Calculated properties

With r2SCAN, we obtain for Ir₃NbV₂ (P4/mmm, No. 123) a permittivity at 633 nm (ε1) of 11 and a permittivity at 633 nm (ε2) of 35.

With r2SCAN, we obtain for MoTa₂Ti₆ (P3̄, No. 147) a bulk modulus of 143 GPa.